DFT results

| Crystal | Symmetry | System | Theory | Remark | Result | experimental value |
|---|---|---|---|---|---|---|
| K₃Ba₃VAs₄ | P6₃mc | double counting: following, kelvin: 600 | PBEsol+DMFT at 600 K, paramagnetic | - | Eg (DMFT, paramagnetic) 0.0 eV; max. long-lived local moment mz (DMFT, PM phase) 2.3 Bohr magnetons; highest DMFT-calculated instantaneous local moment along the quantization axis 2.66 Bohr magnetons | - |
| MnAlSb₂O₆ | P-1 | - | r2SCAN+rVV10 | - | calculated minimum direct band gap 1.10 eV | - |
| RbLiY₂Te₄ | R-3m | - | DFT-r2SCAN | - | density 4.88 g/cc; ΔE vs. competing phases 4 meV/atom; cohesion energy 4.05 eV atom⁻¹ | - |
| ThVN₃ | R3c | - | HSE06, on the structure from r2SCAN | - | optical dielectric constant ε∞ calculated with HSE06 11.99 | - |
| SrCu₂Sn₂ | C2/m | - | DFT-r2SCAN | - | density 6.72 g/cc; ΔE vs. competing phases -2 meV/atom; cohesion energy 3.60 eV atom⁻¹; Fermi-level density of states 0.37 per eV per atom | - |
| BaU₂O₇ | I4₁/amd | - | r2SCAN+rVV10 | - | calculated VBM–CBM gap 2.34 eV | - |
| strontiofluorite (SrF₂) | - | - | DFT-PBEsol | without LO-TO splitting | highest optical phonon frequency at Γ 284 cm⁻¹ | highest zone-centre phonon 383 cm⁻¹ (fluorite, 300 K) |
| Zr₂RuIrSb₂ | P-4m2 | - | DFT-r2SCAN | - | net magnetization 0.00 μB/atom | - |
| WC-type NbN | P-6m2 | at 3 GPa | DFT-r2SCAN | - | mean density of states in a window of roughly ±0.2 eV centred on EF 0.085 states/eV per atom | - |
| NaLi3N4 | Pmma | no spin | DFT-r2SCAN | - | density 1.93 g/cc; cohesion energy 3.40 eV atom⁻¹; Fermi-level density of states 0.20 per eV per atom | - |
| K₂Te₃ | Imma | - | DFT-HSE06 | - | calculated VBM–CBM gap 0.83 eV | - |
| BaSr₃Cu₈O₁₆ | Pmmm | - | DFT-r2SCAN | - | density 4.81 g/cc; ΔE vs. competing phases 13 meV/atom; cohesion energy 4.45 eV atom⁻¹ | - |
| Lu₂Mn₃RuSi₄ | C2/m | - | DFT-r2SCAN | - | density 7.57 g/cc; ΔE vs. competing phases 8 meV/atom; cohesion energy 5.01 eV atom⁻¹; Fermi-level density of states 0.38 per eV per atom | - |
| TlPd₂Se₃ | P-3m1 | - | optB86b-vdW | - | density 7.99 g/cc; ΔE vs. competing phases -40 meV/atom; Fermi-level density of states 0.07 per eV per atom | - |
| Ba₂VWO₆ | Fm-3m | - | r2SCAN+rVV10 | - | saturation magnetization 0.00 T | - |
| Th₃Si₂ | P4/mbm | - | r2SCAN, Reuss's bound at 300 K | - | r2SCAN Reuss-averaged bulk modulus at 300 K 89 GPa | - |